DFT results

Q: What does HSE06+SOC give for free carriers (electrons) in InZn$_2$AsO$_6$ [C2/c]?
A: The S (300 K, doping 1e+18 cm⁻³) is -322 uV/K, the S (300 K, doping 1e+19 cm⁻³) is -142 uV/K and the S (300 K, doping 1e+20 cm⁻³) is -38 uV/K.